Calculated properties

1. Yb(NH2)2 (I41/amd): DFT (r2SCAN) closest N–H contact distance 1.03 Å, closest Yb–N contact distance 2.45 Å